crystal	space group	theory	states at the Fermi level [per eV per atom]
Sr-Pt-Au-In compound Sr₂Pt₃AuIn₄	No. 115	r2SCAN	0.44
Mg-Ir-Sn compound Mg₂Ir₂Sn	No. 71	r2SCAN	0.42
La-Pd-In compound La₃Pd₄In₂	No. 12	r2SCAN	0.63
GeLa₂Si₃Zn₄	No. 115	r2SCAN	0.26
potassium uranium zirconium telluride (K₂UZr₂Te₆)	No. 12	r²SCAN+rVV10	0.34
Sr-Pd-Zn compound SrPd₈Zn₄	No. 139	r2SCAN	0.32
BrCuS	No. 164	r²SCAN+rVV10	0.30
GeRh₂Si	No. 31	r2SCAN	0.38
La-Ni-Al compound La₃Ni₂Al₃	No. 63	r2SCAN	0.84
strontium gold germanide (Sr₂AuGe)	No. 11	r2SCAN	0.54
Lu-V-Al compound LuV₂Al₂₀	No. 227	r2SCAN	0.34
Ca4AgAuN2	Amm2	r2SCAN	0.048
scandium nickel germanide (ScNi₃Ge₂)	No. 191	r2SCAN	0.57
BiCSnY₄	No. 63	r2SCAN	0.58
calcium lanthanum yttrium telluride (CaLa₃Y₂Te₆)	No. 12	r²SCAN+rVV10	0.60
potassium silver manganese bromide (K₃AgMn₂Br₉)	No. 164	r²SCAN+U+rVV10	0.13
hexagonal Mn₅Si₃	-	r2SCAN	0.35
Mg-Rh-Zn compound MgRh₂Zn₂	No. 127	r2SCAN	0.30
BiCeOSe₂	No. 129	r2SCAN	0.71
Ba-Au compound Ba₄Au₃	No. 12	r2SCAN	0.66
CCr₂HfP	No. 63	r2SCAN	0.42
scandium zirconium tantalum nitride (Sc₃Zr₃TaN₈)	No. 166	r2SCAN	0.15
La3Mg2Co2	C2/m	r2SCAN	0.76
Rh-Cd-Ga compound Rh₂CdGa	No. 123	r2SCAN	0.32
Au-Zn-Al compound Au₂ZnAl	No. 12	r2SCAN	0.22
Ba-Ni-Zn compound Ba₂NiZn₄	No. 139	r2SCAN	0.70
Zr-Mn-Ni compound Zr₃MnNi₈	No. 160	r2SCAN	0.59
Cr-Ga-Al compound Cr₄GaAl	No. 123	r2SCAN	0.17
Mg-Pd-Au-In compound Mg₃Pd₂AuIn₃	No. 189	r2SCAN	0.23
MnPd6Sb2	C2/m	r2SCAN	0.40
Ca-Pd-Au compound Ca₈Pd₃Au₂	No. 65	r2SCAN	0.39
Nb4InGeC2	P-6m2	r2SCAN	0.41